{"formula": "MoSi2-type AlAu2", "case": "+1% biaxial strain in the (001) plane", "xc": "r2SCAN", "remark": "without LO-TO splitting", "top optical phonon [cm⁻¹]": 184}
{"formula": "GaMg4Si3", "sg": "Pmm2", "xc": "r2SCAN", "permittivity at 633 nm (ε1)": 14, "permittivity at 633 nm (ε2)": 14}
{"formula": "SnS(100) (Pnma)/MgO(100) (Fm-3m) heterostructure", "xc": "r2SCAN+rVV10 with HSE06 band edges", "valence offset (film less substrate) [eV]": 1.79, "conduction offset (film less substrate) [eV]": -3.67}
{"formula": "InBi3Se3Te3", "sg": "R3m", "xc": "sX-LDA", "calculated band gap [eV]": 0.67}
{"formula": "F-43m BeTe(110) on Fd-3m Si(110), fit 3", "xc": "r2SCAN+rVV10 with HSE06 band edges", "valence offset (film less substrate) [eV]": -0.315, "conduction offset (film less substrate) [eV]": 0.953}
{"formula": "CuAlCl4", "sg": "P-42c", "case": "holes", "xc": "r2SCAN+SOC", "remark": "The holes are so heavy that they may hop rather than move in bands, which the calculation assumes", "Seebeck coefficient at 600 K (doping 1e+18 per cm³) [μV/K]": 821, "Seebeck coefficient at 600 K (doping 1e+19 per cm³) [μV/K]": 623, "Seebeck coefficient at 600 K (doping 1e+20 per cm³) [μV/K]": 425, "Seebeck coefficient at 600 K (doping 1e+21 per cm³) [μV/K]": 232}
{"formula": "WRh3", "sg": "P63/mmc", "xc": "BEEF-vdW", "lowest optical phonon at the zone centre (negative if imaginary) [cm⁻¹]": 100.6}
{"formula": "Ag5In2Sn", "sg": "I4/mmm", "xc": "r2SCAN", "volume [Å³ per atom]": 19.8}
{"formula": "La2CoSi2", "sg": "C2/m", "xc": "r2SCAN", "states at the Fermi level [per eV per atom]": 0.35}
{"formula": "ZnNiHfMg", "sg": "F-43m", "xc": "r2SCAN", "shear modulus [GPa]": 54.4, "Young's modulus [GPa]": 141, "Poisson ratio": 0.30, "density [g/cm³]": 8.64, "hydrostatic bulk modulus [GPa]": 116, "universal anisotropy index": 0.78}
{"formula": "orthorhombic germanium monoselenide", "measured": "density = 5.529 g/cm³ (orthorhombic), cohesive energy = 642 kJ/mol (heats of formation)", "xc": "r2SCAN+rVV10", "density [g/cm³]": 5.32, "energy above competing phases [meV/atom]": 29, "cohesive energy [eV/atom]": 3.59}
{"formula": "Ca2MnNpO6", "sg": "R-3", "xc": "r2SCAN+U", "site moments (Mn) [μB]": 4.07, "site moments (Np) [μB]": 1.32, "site moments (O) [μB]": -0.04}